cubic Laves phase PrMg2(110)/cubic In2O3(110) stack by r2SCAN+rVV10 with HSE06 band edges (remark: this method failed a lab check: a barrier's change between two metals on one substrate; 4f levels left out) -> ΦBn -0.53 eV, ΦBp 3.13 eV
KSc4GeAs2Te2 [R-3m] by DFT-r2SCAN -> surface energy of the most stable facet and termination 0.54 J/m^2, WF of the most easily formed facet in its most stable termination 1.13 eV